Computed values

When MnZr24W7N48 (space group Cm) is calculated with r2SCAN meta-GGA, the volume is 12.4 Å³/atom.